{"compound": "Ba₂ZnN₂", "space_group": "I4/mmm", "method": "derived from AMSET without the carriers' screening of phonons (r2SCAN's bands fitted to HSE06's, with spin-orbit coupling), and from the phonons' Boltzmann equation (r2SCAN)", "peak n-type ZT at 300 K with the calculated lattice thermal conductivity": 0.03}